DFT results

Q: What does PET-OMAD-S+D3(BJ) (machine-learned potential) give for NaSe in C2/m, No. 12?
A: The volume per atom is 22.1 Å^3/atom.

Task: estimate the GGA-PBEsol result for Al2NP in Pmn21, No. 31 (-2% biaxial strain parallel to (001)).
Answer: softest optical mode frequency at q = 0 (negative if unstable) 77.19 cm-1, κ_l,avg (300 K) 28.72 W/m·K and Tr(κ_L)/3 at 300 K with zero isotopic mass variance 28.73 W/m·K

Q: What does r2SCAN+rVV10 give for C24H24B2O6 in P-1?
A: The shortest C–H bond length is 1.08 Å, the shortest C–O bond length is 1.35 Å, the d_NN(C–C) is 1.38 Å and the shortest B–O bond length is 1.39 Å.

Task: estimate the r2SCAN+rVV10 result for TlPaI6 in C2/m.
Answer: effective density of states at the valence band edge at 300 K 5.9e+19 per cm³ and splitting of the top two valence bands 0.03 eV

Task: estimate the r2SCAN meta-GGA result for Cs2HAsO4·2H2O in P21/c, No. 14.
Answer: splitting of the top two valence bands 0.00 eV

Q: What does r2SCAN meta-GGA give for La2ScRhPd2Sn3 in Amm2, No. 38?
A: The density of states at the Fermi energy including spin-orbit interaction is 0.43 per eV per atom.

Q: What does r2SCAN meta-GGA give for CoGe2 in Cmce, No. 64?
A: The shortest Co–Ge bond length is 2.44 Å.

Q: What does r2SCAN meta-GGA give for TiCo3Ga2 in P4/mmm, No. 123?
A: The shortest Co–Ga bond length is 2.50 Å and the shortest Ti–Co bond length is 2.52 Å.

Task: estimate the r2SCAN+rVV10 result for melt-quenched amorphous Si54N25H21 (2.555 g/cm3) (remark: a learned potential made the glass; this method failed its lab check; its conductivities tend to be low).
Answer: harmonic (Allen-Feldman) thermal conductivity at 100 K 0.401 W/m·K, harmonic (Allen-Feldman) thermal conductivity at 150 K 0.566 W/m·K, harmonic (Allen-Feldman) thermal conductivity at 200 K 0.675 W/m·K, harmonic (Allen-Feldman) thermal conductivity at 250 K 0.748 W/m·K, harmonic (Allen-Feldman) thermal conductivity at 400 K 0.863 W/m·K and harmonic (Allen-Feldman) thermal conductivity at 500 K 0.900 W/m·K

Q: What does r2SCAN+rVV10 give for C7H15ClN2O4 in P1, No. 1?
A: The energy above the ground-state hull is 457 meV per atom, the E_coh per atom is 4.02 eV per atom and the crystallographic density D_x is 1.60 g/cm^3.

Task: estimate the DFT-LDA result for the Cu4ZnAl(0 1 0) surface in C2/m, No. 12 (7.0 Å slab) (remark: doubtful).
Answer: near-Fermi-level density of states (DOS, window half-width ≈ 0.2 eV) 0.355 states/eV per atom

Task: estimate the r2SCAN+rVV10 result for NiAuTe2 in R-3m, No. 166.
Answer: nickel electric field gradient (V_zz) 3.11 ×10²¹ V/m², EFG asymmetry parameter η at the Ni site 0.00, magnitude of C_Q(Ni) 12.2 MHz, highest nuclear quadrupole resonance frequency of nickel 6.10 MHz and EFG asymmetry parameter η at the Te site 0.00

Q: What does r2SCAN meta-GGA give for Sr2ScSbO6 in C2/m, No. 12?
A: The magnitude of C_Q(Sc) is 1.98 MHz, the highest nuclear quadrupole resonance frequency of scandium is 0.385 MHz, the antimony electric field gradient (V_zz) is 0.57 ×10²¹ V/m², the EFG asymmetry parameter η at the Sb site is 0.59, the magnitude of C_Q(Sb) is 7.50 MHz and the highest nuclear quadrupole resonance frequency of antimony is 2.12 MHz.

Task: estimate the r2SCAN meta-GGA result for Y5Ru2Ga in I4/mcm, No. 140.
Answer: g(E_F) 0.69 per eV per atom

Task: estimate the r2SCAN meta-GGA result for Ti3VZn2 in Cmmm.
Answer: magnetization M 0.00 μB per atom

Task: estimate the r2SCAN meta-GGA result for Sr2Pd3Bi in R-3m, No. 166.
Answer: shortest Pd–Bi bond length 2.87 Å and shortest Sr–Pd bond length 3.38 Å

Q: What does r2SCAN meta-GGA give for Ca2SnGe in P21/m?
A: The g(E_F) is 0.38 per eV per atom.

Q: What does r2SCAN meta-GGA give for La2Co3RuP4 in P-4m2, No. 115?
A: The E_form is -0.97 eV per atom.

Task: estimate the r2SCAN + SOC result for Sc2Pt3Si2 in Pbam, No. 55 (remark: The undoped crystal's own electrons and holes change the coefficient by 10 μV/K or more up to 10²¹ per cm³ at 300 K, up to 10²¹ at 600 K and up to 10²¹ at 900 K, and the second set's often at heavier doping and lower temperature too. Those values hang on the overlap, and on giving electrons and holes the same relaxation time. HSE06 gives these bands no gap).
Answer: undoped c-axis Seebeck coefficient at 300 K 6 uV/K, undoped c-axis Seebeck coefficient at 600 K 9 uV/K and undoped c-axis Seebeck coefficient at 900 K 6 uV/K

Q: What does r2SCAN+rVV10 give for RbBi5Nb4O18 in Cm, No. 8?
A: The magnetization M is 0.00 μB per atom.

Task: estimate the r2SCAN meta-GGA result for BaCuCrS3 in P21/m.
Answer: mean Cr spin moment together with the spin it induces in its surroundings 3 Bohr magnetons

Q: What does r2SCAN+rVV10 with HSE06 band edges give for Hf(0001) in contact with A-type sesquioxide-type La2O3(0001)?
A: The E_c − E_F at the interface is 0.996 eV.

Q: What does HSEsol give for the (100) surface of VNi2Ga in I4/mmm (3.9 Å film)?
A: The near-Fermi-level density of states (DOS, window half-width ≈ 0.2 eV) is 0.303 states/eV per atom.

Q: What does HLE17 give for BaHfSb2O8 in C2/m, No. 12 (lattice fixed to that of BaHfAs2O8)?
A: The calculated E_g is 3.18 eV.

Q: What does r2SCAN with HSE06 band edges give for K_Ba in Ba2BN2F in Pnma, No. 62 (4c position, (x, y, z) = (0.18, 0.25, 0.51), growth chemical potentials minimizing the defect's E_form) (remark: further charges may be stable)?
A: The formation energy in the 0 charge state with the Fermi level at the valence band maximum is 1.88 eV and the formation energy in the -1 charge state with the Fermi level at the valence band maximum is 2.62 eV.

Q: What does HSE06 hybrid DFT give for C14H16N2O3 in P-1, No. 2?
A: The calculated E_g is 3.38 eV.

Task: estimate the r2SCAN meta-GGA result for the (11-1) surface of monoclinic ScOF in P21/c.
Answer: surface energy per unit area 0.91 J/m^2

Q: What does r2SCAN meta-GGA give for Sc2TiNi2 in P4/mbm?
A: The Drude plasma frequency is 2.93 eV, the rms Fermi velocity ⟨v_F²⟩^(1/2) is 2.33 ×10⁵ m/s and the bulk resistivity × electron mean free path is 15.0 ×10⁻¹⁶ Ω m².

Q: What does r2SCAN+rVV10 with HSE06 band edges give for Mg_Al in MgAl2S4 in R-3m, No. 166 (remark: further charges may be stable)?
A: The zero-phonon line for electron capture in charge state 0 is 2.20 eV, the relaxation energy E_rel (electron capture, initial charge 0) is 0.54 eV, the avg. phonon energy (e⁻ capture at q = 0) is 39 meV, the lower limit of the Huang-Rhys parameter for electron capture at q = 0 is 13.7, the classical electron capture barrier for charge state 0 is 1.28 eV and the luminescence band maximum for radiative capture of an electron by the defect with charge 0 is 1.66 eV.

Task: estimate the HSE06 hybrid DFT result for the Sn_Ga–Cu_Ga center in GaAs (remark: shallow levels aren't counted).
Answer: most positive stable net charge 0 e and most negative stable charge state -1 e

Task: estimate the r2SCAN meta-GGA result for Sc4Ru2ZnGa in R-3m, No. 166.
Answer: bulk modulus K 120 GPa

Q: What does r2SCAN meta-GGA give for Ca3Gd4O9 in R3?
A: The effective mass of electrons is 1.40 mₑ.